[r2SCAN] orthorhombic ordered W0.75Mo0.25 [Immm] (remark: without LO-TO splitting): ω_max(Γ) = 259 cm-1